{"compound": "BaYPt₂Zn₂", "space_group": "P3̄m1", "system": "(101̄1) surface, half a plane of Y termination above Pt", "method": "r2SCAN", "work function [eV]": 3.12}
{"compound": "NaGdTi2O6", "space_group": "Pmn21", "method": "r2SCAN", "mean electron mass [m_e]": 1.20}
{"compound": "Hf₆Mo₃TlIn₂", "space_group": "Cmmm", "method": "MS-PBEl", "volume [Å³/atom]": 19.9}
{"compound": "Mg₂TiSiN₄", "space_group": "Pmn2₁", "system": "+0.5% equibiaxial strain in (001)", "method": "PET-MAD-S 1.6 (machine-learned potential)", "energy relative to the unstrained cell [meV/atom]": 0.484, "mean in-plane stress, positive in tension [GPa]": 1.342}
{"compound": "InSe", "space_group": "C2/m", "system": "calculated at 300 K", "method": "r2SCAN+rVV10", "median speed (heat carriers along the worst direction) [km/s]": 0.88, "median lifetime (heat carriers along the worst direction) [ps]": 19}
{"compound": "Hf₆RuIn₂", "space_group": "P6̄2m", "method": "r2SCAN", "quadrupole coupling size (In) [MHz]": 306, "highest NQR line (In) [MHz]": 51.0}
{"compound": "Rb₄Pa₃UO₁₂", "space_group": "Im3̄m", "method": "r2SCAN", "other spins edge below the valence band top [eV]": 1.59, "other spins edge above the conduction band bottom [eV]": 0.01}
{"compound": "chalcopyrite BeSiAs2", "space_group": "I-42d", "method": "phonons at Γ and the response to a field (r2SCAN+rVV10)", "static permittivity, as AMSET was given it": 10.6, "polar phonon's effective energy [meV]": 52}
{"compound": "W₃MoSe₈", "space_group": "P6̄m2", "system": "Se 3d5/2 photoelectron line", "method": "HSE06", "binding energy from the valence band top [eV]": 53.50}
{"compound": "Cs₃AgMn₂Br₈", "space_group": "P3̄m1", "method": "r2SCAN+U+rVV10", "energy above hull [meV/atom]": 57, "density [g/cm³]": 4.13}
{"compound": "Rb₂TlPO₄", "space_group": "I4̄2m", "method": "SevenNet-l3i5+D3(BJ) (machine-learned potential)", "volume [Å³/atom]": 19.6}
{"compound": "RbBSe3", "space_group": "P21/c", "method": "r2SCAN", "shear modulus [GPa]": 10, "Young's modulus [GPa]": 24}
{"compound": "weberite-type Gd₃NbO₇", "space_group": "C222₁", "system": "strained +3% in shear between [010] and [100]", "method": "PBEsol", "mean distance to the nearest neighbour [Å]": 2.099, "shortest distance from Nb to its first shell of neighbours [Å]": 1.900, "longest distance from Nb to its first shell of neighbours [Å]": 2.067}
{"compound": "Ti₆AlSb₂", "space_group": "P6̄2m", "method": "r2SCAN", "states at the Fermi level per eV per atom of its element (Ti 3d)": 0.47, "states at the Fermi level per eV per atom of its element (Al 3p)": 0.059, "states at the Fermi level per eV per atom of its element (Sb 5s)": 0.001, "states at the Fermi level per eV per atom of its element (Sb 5p)": 0.057}
{"compound": "MgCdTeSe", "space_group": "R3m", "method": "r2SCAN+rVV10", "bulk over shear modulus": 3.03, "longitudinal sound speed [km/s]": 3.70, "transverse sound speed [km/s]": 1.77, "mean sound speed [km/s]": 1.99, "Debye temperature [K]": 190, "minimum lattice thermal conductivity [W/(m K)]": 0.41}
{"compound": "NaCeVF₆", "space_group": "P3̄1c", "method": "r2SCAN+U", "nearest neighbours (V–F) [Å]": 2.08, "nearest neighbours (Ce–F) [Å]": 2.33, "nearest neighbours (Na–F) [Å]": 2.33}
{"compound": "Cu3Au-type MgPt₃", "method": "r2SCAN", "remark": "metallic, and in good metals electrons carry most of the heat", "electronic thermal conductivity by Wiedemann Franz at 300 K [W/(m K)]": 56, "bulk over shear modulus": 2.39, "longitudinal sound speed [km/s]": 4.38, "transverse sound speed [km/s]": 2.27, "mean sound speed [km/s]": 2.54, "Debye temperature [K]": 305, "minimum lattice thermal conductivity [W/(m K)]": 0.81}
{"compound": "a-ITZO (Zn:Sn:In = 39:37:24)", "method": "r2SCAN+rVV10", "remark": "a learned potential made the glass", "density [g/cm³]": 6.418, "Young's modulus [GPa]": 110.086, "mean coordination of the cations": 5.218, "mean bond length [Å]": 2.069, "formation energy [eV/atom]": -1.701}
{"compound": "Tl3VS4", "space_group": "I-43m", "method": "r2SCAN+rVV10 and r2SCAN", "remark": "signs depend on the cell's orientation", "piezoelectric stress coefficient (e14) [C/m²]": -0.58}
{"compound": "CaMnTeO₆", "space_group": "P312", "method": "r2SCAN+U", "hole mass (in the ab plane) [m_e]": 15, "hole mass (along c) [m_e]": 8.7}
{"compound": "La2Pt3Si5", "space_group": "Ibam", "method": "r2SCAN", "states at the Fermi level [per eV per atom]": 0.27}
{"compound": "Fr2K2OBrCl", "space_group": "I4mm", "method": "PBEsol", "remark": "doubtful", "mean electronic relative permittivity": 3.131, "long-wavelength refractive index (mean over directions)": 1.769}
{"compound": "CaAuF₆", "space_group": "P1̄", "method": "r2SCAN", "electron mass (along [01−1]) [m_e]": 3.5}
{"compound": "Sc2GaP", "space_group": "Cmcm", "method": "r2SCAN", "lowest optical phonon at the zone centre (negative if imaginary) [cm⁻¹]": 82.34}